Compound  Symmetry  Theory  Refractive index at 589 nm normal to the ab plane  Index of refraction for a-polarized light (589 nm)  Refractive index at 589 nm for light polarized along b
La2CuZrO6  #11  r²SCAN shifted to the HSE06 gap  2.05  2.25  2.26